With DFT-r2SCAN, we obtain for the Sr-Pt-Al compound SrPtAl (P4/nmm, no. 129) a bulk resistivity times mean free path along the axis where the product is largest of 42.8 ×10⁻¹⁶ Ω m².
Calculations on Y3Ga2 (P4/mbm) with DFT-r2SCAN yield a bulk resistivity times mean free path along the axis where the product is largest of 35.1 ×10⁻¹⁶ Ω m².
With DFT-r2SCAN, we obtain for the Sc-Ti-Au compound Sc4TiAu5 (P4/mmm, no. 123) a bulk resistivity times mean free path along the axis where the product is largest of 12.2 ×10⁻¹⁶ Ω m² and a spin polarization P of the electric current of -20 %.
With DFT-r2SCAN, we obtain for gadolinium iridium boride (GdIr2B2) (Fddd, no. 70) a bulk resistivity times mean free path along the axis where the product is largest of 24.0 ×10⁻¹⁶ Ω m² and a spin polarization P of the electric current of 14 %.
With DFT-r2SCAN, we obtain for magnesium nickel hydride (MgNi2H3) (Cmce, no. 64) a bulk resistivity times mean free path along the axis where the product is largest of 23.1 ×10⁻¹⁶ Ω m².
Calculations on Sn5As4Se (C2/m) with DFT-r2SCAN yield a bulk resistivity times mean free path along the axis where the product is largest of 10.9 ×10⁻¹⁶ Ω m².
Calculations on the Th-Ir compound ThIr5 (P6/mmm, no. 191) with DFT-r2SCAN yield a bulk resistivity times mean free path along the axis where the product is largest of 10.6 ×10⁻¹⁶ Ω m².
With DFT-r2SCAN, we obtain for the Sc-In-Ga compound Sc5InGa2 (I4/mcm, no. 140) a bulk resistivity times mean free path along the axis where the product is largest of 72.2 ×10⁻¹⁶ Ω m² and a spin polarization P of the electric current of 11 %.
With DFT-r2SCAN, we obtain for the Ca-La-Ni-Zn compound CaLaNiZn (Amm2, no. 38) a bulk resistivity times mean free path along the axis where the product is largest of 24.5 ×10⁻¹⁶ Ω m².
With DFT-r2SCAN, we obtain for the Mg-Ni-Rh-Zn compound Mg2Ni2RhZn5 (P4/mbm, no. 127) a bulk resistivity times mean free path along the axis where the product is largest of 17.8 ×10⁻¹⁶ Ω m².
Calculations on the Pt-Tl-Sn compound Pt2TlSn (Pmmn, no. 59) with DFT-r2SCAN yield a bulk resistivity times mean free path along the axis where the product is largest of 20.2 ×10⁻¹⁶ Ω m².
Calculations on barium gold silicide (Ba2AuSi3) (Fmmm, no. 69) with DFT-r2SCAN yield a bulk resistivity times mean free path along the axis where the product is largest of 151 ×10⁻¹⁶ Ω m².